Simulation summary

Ag3LaAs2 in P-3m1; LDA; calculated band gap 0.00 eV
tetragonal Mg2PtAu4 in I4/mmm, No. 139; r²SCAN; mean interband ε2 from 800 to 2500 nm 46
sodium cyanide phase III, p-type carriers; HSE06 + SOC; Seebeck coefficient at 600 K (doping 1e+18 per cm³) 767 μV/K; Seebeck coefficient at 600 K (doping 1e+19 per cm³) 568 μV/K; Seebeck coefficient at 600 K (doping 1e+20 per cm³) 371 μV/K; Seebeck coefficient at 600 K (doping 1e+21 per cm³) 181 μV/K
stannite copper magnesium tin sulfide, S vacancy defect, under the most favorable growth conditions for the defect; r2SCAN with HSE06 band edges (remark: further charges may be stable); formation energy with Fermi level in mid gap 1.22 eV
tetragonal RhNbO4 in I4_1md, No. 109; r²SCAN; mean Bader charge (Rh) 1.48 e; mean Bader charge (Nb) 2.85 e; mean Bader charge (O) -1.08 e
triclinic C9H6N2O5 in P-1, No. 2; r2SCAN+rVV10 shifted to the HSE06 gap; onset of direct absorption at 1 per μm 2.98 eV; calculated onset above band gap 0.06 eV; onset of direct absorption at 10 per μm 3.09 eV; direct absorption at 589 nm 0.00 per μm; efficiency of an ideal solar cell 0.5 μm thick by direct absorption 4.7 %
triclinic Ag3Cu3P2S8 in P1, No. 1, As-on-S substitution, lattice site 1a (0.86 0.82 0.28), growth environment most favourable for its incorporation; r2SCAN with HSE06 band edges (remark: further charges may be stable); formation energy with Fermi level at valence band top (charge 0) 0.98 eV; formation energy with Fermi level at valence band top (charge -1) 2.05 eV
Fm-3m Cu(110)/P6_3/mmc Zr2N2S(10-10) interface; r2SCAN+rVV10 with HSE06 band edges (remark: this method failed a lab check: a barrier's change between two metals on one substrate); electron barrier 0.130 eV; hole barrier 1.30 eV
trigonal GeSc4STe6 in P-3m1, No. 164; r2SCAN+rVV10; lowest optical phonon at the zone centre (negative if imaginary) 17.70 cm⁻¹
tetragonal Hg2GeSiAs4 in I-4, No. 82, p-type carriers; r2SCAN + SOC (remark: The undoped crystal's own electrons and holes change the coefficient by 10 μV/K or more up to 10¹⁹ per cm³ at 300 K, up to 10¹⁹ at 600 K and up to 10²⁰ at 900 K, and the second set's often at heavier doping and lower temperature too. Those values, of which some even have their sign reversed, hang on the gap, and on giving electrons and holes the same relaxation time. r2SCAN usually makes a gap too narrow); highest power factor over relaxation time (with a coefficient of at least 100 microvolt per K, 300 K) 5.8 ×10¹⁰ W/(m K² s); highest power factor over relaxation time (with a coefficient of at least 100 microvolt per K, 600 K) 27 ×10¹⁰ W/(m K² s)
orthorhombic Cs3InSb2 in Ibam, No. 72; r2SCAN+rVV10; hole mass (along a) 1.2 m_e; hole mass (along c) 1.4 m_e; hole mass (along b) 4.2 m_e
tetragonal Mg3VIr4 in P4/mmm, No. 123; r²SCAN; states at the Fermi level 0.54 per eV per atom
MgGaAl in Pnma; r²SCAN; field gradient Vzz (Mg) -0.34 ×10²¹ V/m²; field gradient's asymmetry (Mg) 0.07; quadrupole coupling size (Mg) 1.63 MHz; highest NQR line (Mg) 0.488 MHz; field gradient Vzz (Ga) -1.35 ×10²¹ V/m²; field gradient's asymmetry (Ga) 0.25
hexagonal La2RhSi3 in P6/mmm, No. 191; r²SCAN; nearest neighbours (Rh–Si) 2.39 Å; nearest neighbours (La–Si) 3.24 Å
orthorhombic NpMoO4 in Cmmm, No. 65; r2SCAN+U; energy above hull 171 meV/atom; density 8.24 g/cm³
tetragonal Ga2PoSe4 in I4/m, No. 87; r2SCAN+rVV10; nearest neighbours (Ga–Se) 2.43 Å; nearest neighbours (Po–Se) 2.89 Å
ZrS in P4/nmm, at 600 K; r²SCAN (remark: metallic, and in good metals electrons carry most of the heat; the lattice part leaves out scattering by electrons, so may be too high); lattice thermal conductivity 2.4 W/(m K); isotopically pure lattice thermal conductivity 2.4 W/(m K); lattice thermal conductivity in 100 nm grains 2.3 W/(m K); lattice thermal diffusivity 1.1 mm²/s; isochoric heat capacity 2.25 MJ/(m³ K); heat capacity weighted anharmonic linewidth percent of frequency 5.3
orthorhombic CuMgPt2O6 in Cmmm, No. 65; r2SCAN+U; energy of formation -1.24 eV per atom
Tl8SI3Cl3 in R-3m; r2SCAN+rVV10; energy above hull 75 meV/atom; cohesive energy 2.80 eV/atom; density 6.21 g/cm³; formation energy with spin-orbit coupling -0.706 eV/atom
cubic Fe5Al3 in Im-3m, No. 229; r²SCAN; volume 12.5 Å³ per atom
triclinic Ca2Ni2OF11 in P1, No. 1, near configuration; GGA-PBEsol (remark: doubtful: the cell isn't fully relaxed); net spin moment of the cell 2 μB; largest spin moment on one atom 0.752 μB; interaction energy of the pair (negative for attraction) -0.031 eV
monoclinic Sr2ZnSbN in P2_1/m, No. 11, electrons as charge carriers; r2SCAN + SOC (remark: The undoped crystal's own electrons and holes change the coefficient by 10 μV/K or more up to 10¹⁸ per cm³ at 600 K and up to 10¹⁹ at 900 K, and the second set's often at heavier doping and lower temperature too. Those values, of which some even have their sign reversed, hang on the gap, and on giving electrons and holes the same relaxation time. r2SCAN usually makes a gap too narrow. HSE06 gives these bands a gap of 1.00 eV); Seebeck coefficient at 900 K (doping 1e+18 per cm³) 155 μV/K; Seebeck coefficient at 900 K (doping 1e+19 per cm³) -380 μV/K; Seebeck coefficient at 900 K (doping 1e+20 per cm³) -319 μV/K; Seebeck coefficient at 900 K (doping 1e+21 per cm³) -134 μV/K
cubic KHgCl3 in Pm-3m, No. 221; GGA-PBEsol; density of states within about 0.2 eV of the Fermi level 0.133 states/eV per atom; shear modulus (Hill average) 9.58 GPa; Young's modulus (Hill average) 26.30 GPa; elastic constant C11 55.00 GPa; elastic constant C12 24.10 GPa; elastic constant C44 6.89 GPa
trigonal SrMg2F6 in P-31m, No. 162, temp. 600 K; r²SCAN; lattice thermal conductivity 2.8 W/(m K); isotopically pure lattice thermal conductivity 2.8 W/(m K); lattice thermal conductivity in 100 nm grains 2.4 W/(m K); lattice thermal diffusivity 0.96 mm²/s; isochoric heat capacity 2.90 MJ/(m³ K); heat capacity weighted anharmonic linewidth percent of frequency 5.5
hexagonal Ca5Cr3O13 in P6_3/m, No. 176, (11-22) facet; r²SCAN; work function 4.01 eV
monoclinic Rb2NaVI6 in C2/m, No. 12; r2SCAN+U+rVV10; mean electron mass 4.00 electron masses
hexagonal AgCoS2 in P6_3/mmc, No. 194, temp. 300 K; r²SCAN; cubic forces at classical thermal displacements percent of harmonic 15; four phonon percent of heat carrying phonons scattering 18; tunnelling percent of conductivity 0.00
tetragonal CeFe4Al8 in I4/mmm, No. 139; r²SCAN; log moment slope with log volume 1.80; hydrostatic bulk modulus 112 GPa
tetragonal SrAcCrO4 in I4mm, No. 107; r²SCAN; share of the positive part of the expansion at 300 K that modes with a negative Grüneisen parameter cancel, by r2SCAN 0.00 %; mean linear thermal expansion at 300 K in the full quasi-harmonic approximation by r2SCAN 10.3 10⁻⁶/K
cubic hafnium oxysulfide in P2_13, No. 198; r²SCAN; energy above hull 0.0 meV/atom; cohesive energy 6.86 eV/atom; density 8.21 g/cm³; formation energy with spin-orbit coupling -2.802 eV/atom
tetragonal BaAg2F8 in I-4, No. 82; r²SCAN; calculated least direct gap 2.33 eV
orthorhombic TlCuThSe3 in Cmcm, No. 63; r2SCAN+rVV10 shifted to the HSE06 gap; refractive index at long wavelengths 2.79; electronic permittivity 7.77; refractive index at 589 nm 3.09; birefringence at long wavelengths 0.165; birefringence at 589 nm 0.222; onset of direct absorption at 1 per μm 2.58 eV